First-principles data

At the MACE-MPA-0 (machine-learned potential) level, LiTaO₃ (lithium metatantalate) (Cmcm) shows a conventional cell volume (Z = 4) of 295.6 Å³ and a volume per atom of 14.78 Å³.

At the r2SCAN level, BaFe₂O₂S₂ (C2/m) shows a conventional cell volume of 292.7 Å³ and a number of formula units Z of 2.